DFT results

In5Al2Sb7 in P1 was studied in r²SCAN, where its a equals 7.889 angstrom, its unit cell dimension b equals 7.878 angstrom and its lattice parameter c equals 16.40 angstrom. Ti2TaMoC3 in P-1 (+0.5% isotropic strain within the (010) plane) was studied in r²SCAN, where its a equals 5.355 angstrom, its unit cell dimension b equals 6.148 angstrom, its lattice parameter c equals 6.186 angstrom, its mass density equals 8.193 g/cm^3, its mean NN distance equals 2.109 angstrom and its minimum distance from C to its nearest neighbors equals 2.092 angstrom. A Cd_Ti center in karrooite (magnesium dititanate) in Cmcm (1 in every 12 substituted) was studied in HSE06, where its a equals 3.741 angstrom, its unit cell dimension b equals 9.767 angstrom, its lattice parameter c equals 10.08 angstrom, its average bond length at the dopant site (6 nearest neighbors) equals 2.180 angstrom and its lattice volume change on a per-atom basis equals 2.145 %. Al substituting for Hg in Hg4ZnSeTe4 in I-4 (1 in 12) was studied in r²SCAN, where its a equals 10.11 angstrom, its lattice parameter c equals 6.399 angstrom, its average bond length at the dopant site (4 nearest neighbors) equals 2.606 angstrom and its lattice volume change on a per-atom basis equals -0.173 %.